First-principles data

According to the study of a defect (r²SCAN, along one configuration coordinate), vanadium incorporated on the Al sublattice in ordered CuAlSe₁.₅S₀.₅ (No. 5) has a full width at half maximum of the defect emission at room temperature of 0.31 eV and a defect electron-phonon coupling strength (Huang-Rhys S) of 11.4.
According to the study of a defect (r²SCAN, along one configuration coordinate), vanadium incorporated on the Zr sublattice in monoclinic zirconia (No. 14) has a full width at half maximum of the defect emission at room temperature of 0.61 eV and a defect electron-phonon coupling strength (Huang-Rhys S) of 12.6.
According to the study of a defect (r²SCAN+rVV10, along one configuration coordinate), In incorporated on the Ge sublattice (In_Ge) in layered monoclinic germanium disulfide has a full width at half maximum of the defect emission at room temperature of 0.38 eV and a defect electron-phonon coupling strength (Huang-Rhys S) of 12.5.